Calculated properties

Ba2Ag3Zn4In [#115] | DFT (r2SCAN) | magnitude of CQ(In): 114 MHz | highest-frequency In NQR line: 19.0 MHz
HfZrO4 [Pc], La on Zr's site next to Y on Hf's site, an ordered alloy | PBE0 | complex binding energy for La_Zr⁰ + Y_Hf⁰ -> (La_Zr-Y_Hf)⁰ (positive if bound): 0.72 eV | complex binding energy for La_Zr⁻ + Y_Hf⁻ -> (La_Zr-Y_Hf)²⁻ (positive if bound): -0.10 eV
Ti2Ga/AlSb(001) contact | r2SCAN with HSE06 band edges (remark: this method failed its lab check) | Ec − EF at the interface: 1.00 eV | EF − Ev at the interface: 0.57 eV
Na2Cu(SO4)2·6H2O [#14] | r2SCAN+U | zz component of the Na electric-field-gradient tensor in its principal axis system: 0.96 ×10²¹ V/m² | electric field gradient asymmetry η at the sodium nucleus: 0.96 | magnitude of CQ(Na): 2.42 MHz | highest-frequency Na NQR line: 1.39 MHz | zz component of the Cu electric-field-gradient tensor in its principal axis system: -20.9 ×10²¹ V/m² | electric field gradient asymmetry η at the copper nucleus: 0.25
La2Pd4CuP3 [#115] | DFT (r2SCAN) | average imaginary part of the interband relative permittivity (800–2500 nm): 26
Ba3Ti4Ta4O21 [#15] | DFT (r2SCAN) | per-atom electron population of the occupied O(2p) states: 5.0 | occupied O 2p band centre relative to the VBM: -2.26 eV
Mg2SiTe4 [I-42m] | PET-MAD-S 1.6 (machine-learned potential) | softest optical mode frequency at q = 0 (negative if unstable): 44.90 cm-1 | mean phonon thermal conductivity κph at a temperature of 300 K: 2.609 W m-1 K-1 | κ_lat ⊥ c at 300 K: 2.300 W m-1 K-1 | κL along the c axis at 300 K: 3.227 W m-1 K-1 | Tr(κL)/3 at 300 K with zero isotopic mass variance: 2.660 W m-1 K-1
Sn5Se4 [#14] | r2SCAN+rVV10 | mh* (18° from a): 0.29 mₑ | hole eff. mass (b direction): 0.31 mₑ | hole effective mass at 18° from the normal to the ab plane: 0.43 mₑ
Li3GaI4 [I4/mmm] | HLE16 | hole eff. mass (directional harmonic avg.): 0.353 mₑ
GaAlSe3 [Cmc21], +1.2% biaxial strain in the (010) plane | r2SCAN+D3(BJ) | cell length a: 3.824 Å | b-axis length: 19.34 Å | c-axis length: 6.252 Å | D_calc: 4.793 g/cc | average nearest-neighbor distance: 2.424 Å | minimum first-shell coordination distance d_min of Al: 2.521 Å
Sc3IrAu2 [#123] | DFT (r2SCAN) | interband contribution to ε2 at 0.5 eV: 69 | interband contribution to ε2 at 0.75 eV: 36 | interband contribution to ε2 at 1 eV: 26 | interband contribution to ε2 at 1.25 eV: 13 | interband contribution to ε2 at 1.5 eV: 10 | interband contribution to ε2 at 2 eV: 6.3
monoclinic Li2TiO3 | DFT (r2SCAN) | computed minimum direct band gap: 3.75 eV
La2HfTiO4N2 [P21] | DFT (r2SCAN) | computed minimum direct band gap: 2.71 eV
CaF2 [Fm-3m], La on Ca's site next to O on F's site | hybrid DFT (HSE06) (remark: the host may rearrange around La_Ca–O_F(+2); the host may rearrange around O_F(+2)) | complex binding energy for Fermi level at the host's own trapped hole's level (positive if bound): -0.97 eV
Au3Cu/diamond(001) contact | r2SCAN with HSE06 band edges (remark: this method failed its lab check) | Ec − EF at the interface: 4.41 eV | EF − Ev at the interface: 0.88 eV
Ba2ZnTeO6 [#12] | r2SCANh (remark: without LO-TO splitting) | highest-frequency Γ mode without LO–TO splitting: 764 cm-1
ordered Mg3In0.8Al0.2 [#123] | DFT (r2SCAN) | average atomic basin volume of magnesium from Bader analysis: 10.6 Å3 | average atomic basin volume of indium from Bader analysis: 55.5 Å3 | average atomic basin volume of aluminum from Bader analysis: 56.9 Å3
ordered In0.4Al0.6N [#4] | DFT (r2SCAN) | computed minimum direct band gap: 2.30 eV
Mg2BN2Br [#15] | DFT (r2SCAN) (remark: without LO-TO splitting) | highest-frequency Γ mode without LO–TO splitting: 1758 cm-1
NiPd2As2 [#72] | DFT (r2SCAN) | volume per atom: 15.3 Å3/atom
CdPb4S4Se [#160], on the lattice of MgPb4S4Se | DFT-PBEsol | computed energy band gap: 0.32 eV
Ag2CuAsO4 [#1] | DFT (r2SCAN) (remark: signs depend on the cell's orientation) | nonlinear optical coefficient d23: 43.6 pm/V | nonlinear optical coefficient d16: 40.0 pm/V | nonlinear optical coefficient d31: 11.1 pm/V | nonlinear optical coefficient d14: -3.27 pm/V
La8Ge5Se [#82] | DFT (r2SCAN) | magnetization M: 0.00 μ_B/atom
Cs2Ni3S4 [#194], at 300 K | r2SCAN+rVV10 | a-axis lattice thermal conductivity: 4.4 W m-1 K-1 | lattice thermal conductivity along [010]: 4.4 W m-1 K-1 | κL,c: 0.77 W m-1 K-1